At the r²SCAN level, rhombohedral AcCd2BiO6 (space group R3, #146) (under biaxial strain of -3.6% in the (0001) plane) shows an energy relative to the unstrained cell of 27.68 meV/atom and a mean in-plane stress, positive in tension of -7.944 GPa. According to r²SCAN, monoclinic GaAlInB2N5 (space group Cm, #8) (under biaxial strain of -2.4% in the (001) plane) has an energy relative to the unstrained cell of 15.15 meV/atom and a mean in-plane stress, positive in tension of -11.09 GPa. At the GGA-PBEsol level, tetragonal RuIn3 (space group P42/mnm, #136) ((110) biaxial strain, ε_∥ = +3%, ε_⊥ = 0) (remark: doubtful: two programs disagree under PBEsol) shows an energy relative to the unstrained cell of 24.86 meV/atom. At the PET-OMat-S (machine-learned potential) level, orthorhombic HfCoGe (space group Pnma, #62) (under biaxial strain of +4.5% in the (010) plane) shows an energy relative to the unstrained cell of 38.92 meV/atom and a mean in-plane stress, positive in tension of 8.554 GPa.